Simulation summary

heidornite (Na$_2$Ca$_3$B$_5$O$_8$(SO$_4$)$_2$(OH)$_2$Cl), Li-on-Ca substitution, site 4e at 0 0.39 0.25
functional: r2SCAN with HSE06 band edges
remark: further charges may be stable
ε(0/-) − E$_v$: 1.95 eV
E$_c$ − ε(0/-): 5.56 eV

In$_8$As$_7$P [F-43m, #216], O-on-P substitution
functional: DFT-HSE06
remark: further charges may be stable
ε(+/0) − E$_v$: 0.53 eV
E$_c$ − ε(+/0): 0.00 eV

Sr2ScSbO6 [P21/c], Sc vacancy
functional: r2SCAN with HSE06 band edges
ε(2-/3-) − E$_v$: 1.52 eV
E$_c$ − ε(2-/3-): 4.18 eV

monoclinic Cu<sub>2</sub>MgSSiTe<sub>3</sub> [Cm, no. 8], Cu vacancy
functional: DFT-HSE06
ε(0/-) − E$_v$: 0.06 eV
E$_c$ − ε(0/-): 1.66 eV

magnesium zinc selenide (Mg$_4$ZnSe$_5$) [R3m, #160], Li-on-Mg substitution, site 3a at 0 0 0.2
functional: r2SCAN+rVV10 with HSE06 band edges
remark: further charges may be stable
ε(0/-) − E$_v$: 0.80 eV
E$_c$ − ε(0/-): 2.25 eV

Ca3Al2Si3O12 [Ia-3d], Mg on Al's site
functional: r2SCAN with HSE06 band edges
remark: further charges may be stable
ε(0/-) − E$_v$: 1.45 eV
E$_c$ − ε(0/-): 5.62 eV

Cu$_2$CdSnTe$_3$S [Cm, #8], vacancy on the Cu sublattice
functional: DFT-HSE06
ε(0/-) − E$_v$: 0.03 eV
E$_c$ − ε(0/-): 0.69 eV

InGaZnO4 [P2/m], Li on Zn's site next to interstitial F, an ordered alloy
functional: DFT-r2SCAN
remark: Li_Zn–F_i(0) can rearrange into a lower defect; Li_Zn–F_i can rearrange into a lower defect
ε(0/-) − E$_v$: 0.23 eV

hexagonal lanthanum(III) oxide, Si-on-La substitution paired with a Ge-on-La substitution
functional: DFT-HSE06
remark: some electrons of Ge_La–Si_La(-4) may be the host's own; Ge_La–Si_La(-4) may not be converged; the host may rearrange around Ge_La–Si_La(-4)
ε(2-/4-) − E$_v$: 5.24 eV
E$_c$ − ε(2-/4-): 0.07 eV

CaGeO3 [P-1], F on O's site, site 2i at 0.36 0.88 0.62
functional: r2SCAN with HSE06 band edges
ε(+/-) − E$_v$: 3.71 eV
E$_c$ − ε(+/-): 1.51 eV

ZnGeAsP [Cc, #9], C-on-As substitution
functional: r2SCAN with HSE06 band edges
ε(0/-) − E$_v$: 0.03 eV
E$_c$ − ε(0/-): 1.58 eV

Sr$_2$MgWO$_6$ (strontium magnesium tungstate) [I4/m, #87], vacancy on the W sublattice
functional: DFT-HSE06
ε(4+/3+) − E$_v$: 0.50 eV
E$_c$ − ε(4+/3+): 3.95 eV
E$_c$ − ε(3+/2+): 3.02 eV

barium tungsten oxide-II, F-on-O substitution, site 4e at 0.14 0.75 0.71
functional: DFT-HSE06
ε(+/0) − E$_v$: 3.72 eV
E$_c$ − ε(+/0): 1.42 eV

MgGeTeO$_6$ [P-31c, #163], Co-on-Mg substitution
functional: DFT-HSE06
ε(+/0) − E$_v$: 1.03 eV
E$_c$ − ε(+/0): 3.70 eV

β-gallia, In-on-Ga substitution paired with a C-on-O substitution
functional: DFT-r2SCAN
ε(0/-) − E$_v$: 2.66 eV
ε(-/2-) − E$_v$: 3.05 eV

lanthanum beryllium aluminum sulfide (La$_3$BeAlS$_7$) [P6$_3$, #173], vacancy on the S sublattice, site 6c at 0.11 0.59 0.28
functional: DFT-HSE06
remark: further charges may be stable
ε(2+/+) − E$_v$: 2.32 eV
E$_c$ − ε(2+/+): 0.68 eV
ε(+/0) − E$_v$: 2.70 eV
E$_c$ − ε(+/0): 0.30 eV